DFT results

Ba1 Ir1 Rh1 Si2 in I-4m2, tetragonal by SevenNet-l3i5 (machine-learned potential) → elastic constant C44 34.89 GPa, Voigt-Reuss-Hill Poisson ratio ν_VRH 0.291, vL (polycrystal) 3.916 km s⁻¹, transverse wave speed cT in a polycrystalline solid 2.125 km s⁻¹, θD from elastic constants 257.0 K
Ag9 Mg3 Sr1 in C2/m, monoclinic by r2SCAN meta-GGA → Im ε_inter at ħω = 0.5 eV 105, Im ε_inter at ħω = 0.75 eV 74, Im ε_inter at ħω = 1 eV 45, Im ε_inter at ħω = 1.25 eV 30, Im ε_inter at ħω = 1.5 eV 18, Im ε_inter at ħω = 2 eV 6.9
As4 Cd1 In2 Si1 in I-42m, tetragonal by HSE06 with spin–orbit coupling → intrinsic electron or hole concentration at 600 K 8.3e+14 cm^-3, intrinsic electron or hole concentration at 900 K 3.9e+16 cm^-3
TlHgCl3 in Pnma by r2SCAN and r2SCAN+rVV10 → ε∞ 4.26, ionic contribution to the dielectric constant 12.5, refractive index (RI) 2.06, linear birefringence 0.105, below-bandgap Fresnel reflectance 0.120, electronic polarizability 16.6 Å³ per formula unit
Ba3 Ir1 O6 Tl1 in R-3c, rhombohedral by r2SCAN meta-GGA → computed min. direct gap 0.70 eV, computed band gap including spin-orbit coupling 0.46 eV
K2C4O2S2·2H2O in P21/c, monoclinic by r2SCAN+rVV10 shifted to the HSE06 gap → refractive index at 589 nm normal to the bc plane 1.90, real part of the refractive index for E ∥ b at 589 nm 1.92, refractive index for 589 nm light polarised parallel to the c-axis 3.93
O4 Sc1 Y1 in Cm, monoclinic, biaxially strained by +2% in the (010) plane by DFT-LDA → computed energy gap 3.24 eV
Ca1 O3 V1 in C2/c, monoclinic by r2SCAN+U shifted to the HSE06 gap → refractive index at 589 nm for light polarized almost perpendicular to the bc plane 2.50, 589 nm refractive index for polarization 3° off the c-axis 2.82, real part of the refractive index for E ∥ b at 589 nm 2.95
Cd3 Mg1 Te4 in Amm2, orthorhombic, substitutional Li impurity at the Mg site, at the chemical potential limit most favorable to the defect by r2SCAN+rVV10 with HSE06 band edges → formation energy for EF in the middle of the band gap 0.20 eV
Au2 In1 La1 O4 in P-1, triclinic by r2SCAN meta-GGA → volume per atom 15.7 Å^3/atom
Al3 In2 La3 Rh1 in P-62m, hexagonal by r2SCAN meta-GGA → density of electronic states at εF 0.60 per eV per atom
I2 Zr1, neutral Zr monovacancy in a sheet, simulation box of 36 atoms by HSE06 hybrid DFT (remark: doubtful: the run may have ended in a false, metastable or unconverged electronic or spin state) → conduction band minimum below the vacuum level 3.71 eV